DFT results

Crystal & Space group & Case & Theory & Remark & Substitution energy E_sub [eV] \\
\hline
rutile vanadium dioxide & P4_2/mnm & point defect In_V, 1 in 8 & LAK & doubtful: it includes the strain energy of another functional's geometry & 3.0 \\
Ga5P2As3 & R3m & Bi substituting for As (site 2 of 3), 1 in 12 & DFT-PBEsol & - & 1.4 \\
hexagonal zinc(II) selenide & - & point defect P_Se, under +2% of biaxial strain in the (0001) plane, 1 in 18 & DFT-PBE & - & 1.9 \\
gold monobromide (AuBr) & - & point defect Se_Br in a sheet, 1 in 18 & r2SCAN+D3(BJ)-ATM & doubtful: it includes the strain energy of another functional's geometry & 1.2 \\
2H-molybdenum disulphide & P6_3/mmc & point defect Fe_Mo, 1 in 8 & DFT-PBEsol & doubtful: it includes the strain energy of another functional's geometry & 2.9 \\
BiNa & P4/mmm & point defect Cd_Bi, 1 in 16 & PET-MAD-S 1.6 (machine-learned potential) & - & 0.4 \\
Sn3SiGe4 & Cm & point defect Bi_Sn (site 1 of 3), 1 in 12 & PET-MAD-S 1.6 (machine-learned potential) & - & 0.6 \\
AlGaAs2 & P3m1 & point defect Hg_Al, under -0.8% of biaxial strain in the (0001) plane, 1 in 9 & DFT (r2SCAN) & doubtful: it includes the strain energy of another functional's geometry & 2.3 \\
NaBiTi2O6 & C2/m & F substituting for O (3-fold site), 1 in 18 & DFT-PBE & - & 0.4 \\
sudburyite (palladium antimonide) & - & point defect Zn_Pd, 1 in 16 & DFT-PBEsol & - & 0.8 \\
KTO (KTaO3) & Pm-3m & point defect As_O, 1 in 24 & MACE-MPA-0 (machine-learned potential) & - & 7.7 \\
Bi2GdO4I & P4/mmm & point defect La_Gd, 1 in 4 & PET-OMat-S (machine-learned potential) & - & 0.0 \\
TiZrCN & P4mm & Cl substituting for C (next to 5 Ti and 1 Zr), 1 in 8 & DFT (r2SCAN) & - & 1.0 \\
CrF3 & R-3c & Ti substituting for Cr, 1 in 8 & DFT-PBEsol & - & -3.1 \\
molybdenum sulfide selenide (MoSeS) & C2/m & point defect Te_S (site 2 of 2), 1 in 8 & DFT-PBE & doubtful: it includes the strain energy of another functional's geometry & 1.0 \\
ScSbSeTe2 & - & point defect Hg_Sb in a sheet, 1 in 7 & DFT-PBEsol & doubtful & 0.2 \\
4H-SiC & P63mc & Al substituting for Si (site 2 of 2), 1 in 16 & DFT-PBEsol & - & 1.8 \\
tetragonal AIS & - & point defect Mg_Ag, 1 in 8 & PBE+D3(BJ) & doubtful: it includes the strain energy of another functional's geometry & -1.6 \\
SnGe4Si & P3m1 & point defect Sb_Sn, 1 in 4 & PET-OMAD-S (machine-learned potential) & - & 0.3 \\
Sb2SeTe2 & C2/m & point defect Cl_Te (6-fold site), 1 in 12 & PBE+D3 & doubtful: it includes the strain energy of another functional's geometry & -0.6 \\
GeSi5 & C2/m & point defect As_Ge, 1 in 6 & DFT (LDA) & doubtful: it includes the strain energy of another functional's geometry & 0.4 \\
RbCs5Cl6 & P-3m1 & point defect I_Cl (site 3 of 3), 1 in 18 & DFT-PBEsol & - & 0.8 \\
TiHf2CN2 & P3m1 & point defect F_C, 1 in 4 & vdW-DF2 & doubtful: it includes the strain energy of another functional's geometry & -1.7 \\
Al7Cu & C2/m & point defect In_Al (site 1 of 4), 1 in 21 & PBE+D3 & doubtful: it includes the strain energy of another functional's geometry & 0.8 \\